Ba4Zn2Ta2O11 [I4/mmm]; DFT (r2SCAN); net moment per formula unit 0.00 μB
cubic Pd6Cd2H [#225]; DFT (r2SCAN); net moment per formula unit 0.00 μB
hexagonal TaFeAs [#189]; DFT (PBEsol); net moment per formula unit 0.48 μB
SnS2 [R-3m]; HSE06+D3; net moment per formula unit 0.00 μB
CuHgSeI [Pmma]; HSE06+D3; net moment per formula unit 0.00 μB
orthorhombic Sc6SiS4 [#63]; DFT (r2SCAN) (remark: the magnetic order is undecided); net moment per formula unit 0.00 μB
Nowotny–Juza LiMgAs; DFT (r2SCAN); net moment per formula unit 0.00 μB
LiMn8Ge3 [Immm]; DFT (r2SCAN); net moment per formula unit 9.19 μB
monoclinic NdFeC2 [#9]; DFT (r2SCAN) (remark: 4f moments left out); net moment per formula unit 0.00 μB
triclinic K2AgAl13Te20 [#1]; r2SCAN+rVV10; net moment per formula unit 0.00 μB
hexagonal zirconium ditelluride (ZrTe2) [#194]; r2SCAN+rVV10; net moment per formula unit 0.00 μB
CuAu-ordered GaAlAs2 [P-4m2]; r2SCAN+rVV10; net moment per formula unit 0.00 μB
tetragonal Tm2SnTe [#141]; hybrid DFT (HSE06) (remark: 4f moments left out); net moment per formula unit 0.00 μB
orthorhombic Mn2Co3Ni [#65]; DFT (r2SCAN); net moment per formula unit 12.6 μB
ScMg2 [P-3m1]; DFT (r2SCAN) (remark: the magnetic order is undecided); net moment per formula unit 0.53 μB
hexagonal Ba2Ca12Ga7 [#174]; DFT (r2SCAN); net moment per formula unit 0.00 μB
B2 MnNi [#221]; DFT (r2SCAN); net moment per formula unit 4.81 μB
TaNb3Be4B4 [P-6m2]; DFT (r2SCAN); net moment per formula unit 0.00 μB
hexagonal PrAuSn [#186]; DFT (r2SCAN) (remark: 4f moments left out); net moment per formula unit 0.00 μB
tetragonal CsNaSi2 [#142]; r2SCAN+rVV10; net moment per formula unit 0.00 μB
W3Fe5 [P4/mmm]; DFT (LDA) (remark: another spin order may be lower); net moment per formula unit 8.05 μB
monoclinic Ca2CuIn3 [#8]; DFT (r2SCAN); net moment per formula unit 0.00 μB
rhombohedral RhVS3 [#148]; r2SCAN+rVV10; net moment per formula unit 2.0 μB
Sr2TaSbO6 [I4/m]; DFT (r2SCAN); net moment per formula unit 0.00 μB
orthorhombic SrLaInO4 [#62]; DFT (r2SCAN); net moment per formula unit 0.00 μB
orthorhombic WReB2 [#38]; DFT (r2SCAN); net moment per formula unit 0.00 μB
trigonal Zr7N6Cl2 [#164]; DFT (r2SCAN); net moment per formula unit 0.00 μB
cubic Ni6PtO8 [#225]; r2SCAN+U; net moment per formula unit 0.00 μB
tetragonal MgMn2Al5 [#139]; DFT (LDA); net moment per formula unit 0.00 μB
tetragonal Li4Mn4CN2S [#123]; DFT (r2SCAN); net moment per formula unit 0.00 μB
ScAlCO [R-3m]; r2SCANh; net moment per formula unit 0.00 μB
monoclinic La7YGa8O24 [#6]; hybrid DFT (HSE06); net moment per formula unit 0.00 μB